[r²SCAN+rVV10] K3Nd(C2O4)3·3H2O (P-1, no. 2): elastic stiffness constant C11 = 47.1 GPa, elastic stiffness constant C12 = 25.9 GPa, elastic stiffness constant C13 = 25.0 GPa, elastic stiffness constant C22 = 40.4 GPa, elastic stiffness constant C23 = 28.2 GPa, elastic stiffness constant C33 = 43.4 GPa
[r²SCAN] AgO6ScSi2 (C2/c, no. 15), at 300 K: size of cubic forces relative to harmonic forces in per cent for classical thermal motion = 14, percentage contribution of four-phonon processes to the scattering of heat-carrying phonons = 17, tunnelling contribution as a percentage of thermal conductivity = 16
[r²SCAN] Al3CoFe (P3m1, no. 156): largest local moment = 2.42 μ_B, Js = 0.00 T, Fermi-level spin polarization magnitude = 0.00 %, energy change from FM to the most stable non-FM ordering = -21 meV per magnetic atom
[mTASK] Cd2SnTe6Zn3 (P3m1, no. 156): hole effective mass mh* harmonically averaged over directions = 0.654 mₑ